r2SCAN run on Hf₂ZnC in P6₃/mmc finished: shear modulus = 79 GPa, Young's modulus = 198 GPa
HSE06 run on Li2RuO4 in P4122 finished: calculated band gap = 0.53 eV
r2SCAN shifted to the HSE06 gap + spin-orbit coupling run on YTa₃Se₆ in P6₃22 finished: calculated onset above band gap = 0.64 eV, onset of direct absorption at 10 per μm = 1.75 eV, direct absorption at 589 nm = 32 per μm, efficiency of an ideal solar cell 0.5 μm thick by direct absorption = 14.5 %
r2SCAN run on Pd₅Zn₂Al in I4/mmm finished: volume = 14.2 Å³/atom
r2SCAN run on TbAgPb in P63mc finished: mean Bader charge (Tb) = 1.53 e, mean Bader charge (Ag) = -0.67 e, mean Bader charge (Pb) = -0.86 e
HSE06 run on Y₈Pd in P6̄2m, biaxial ε∥ = -2.4%, (0001) plane finished: density of states within about 0.2 eV of the Fermi level = 0.845 states/eV per atom
HSE06 run on Ba₂SeS(213̄4) in R3̄m, Ba₂SeS-terminated, with Ba₂SeS beneath, from the bulk band edges finished: surface ionization energy = 4.92 eV
HSEsol run on Y2ZrO5 in Pnma finished: volume = 11.4 Å³/atom
HSE06 run on Mg₄MnPd₅(110) in P4/mmm, slab thickness = 8.5 Å (remark: not the ground state) finished: net magnetic moment = 0.49 μB/atom
HSE06 run on MoSe1.273Te0.727 in R3m, random alloy finished: calculated band gap with spin-orbit coupling = 1.36 eV, calculated least direct gap = 1.72 eV, calculated gap bowing = -0.10 eV
HSE06 run on PdPtSi in P4/nmm finished: calculated band gap = 0.00 eV
r2SCAN with HSE06 band edges run on Ag₃SbS₄ in I4̄2m, S vacancy, growth conditions most conducive to defect formation (remark: further charges may be stable) finished: formation energy with Fermi level at valence band top (charge 0) = 0.58 eV
r2SCAN+rVV10 run on RbLaSeS in R3m finished: electrons per atom (filled shells, Rb 4p) = 6.0, band centre from the valence band top (filled shells, Rb 4p) = -9.96 eV, electrons per atom (filled shells, La 5d) = 1.7, electrons per atom (filled shells, La 4f) = 0.2, band centre from the valence band top (filled shells, La 4f) = -0.61 eV, electrons per atom (filled shells, Se 4p) = 4.9
r2SCAN run on NaBa3IrO6 in R-3c finished: rms displacement along one axis at 0 K (Na) = 0.061 Å, rms displacement along one axis at 0 K (Ba) = 0.036 Å, rms displacement along one axis at 0 K (Ir) = 0.027 Å, rms displacement along one axis at 0 K (O) = 0.059 Å
HSE06 run on rhodium(IV) oxide in P4₂/mnm finished: calculated band gap = 0.00 eV
r2SCAN+rVV10 run on La₃SbTe₂ in P3̄m1 finished: bulk modulus = 60 GPa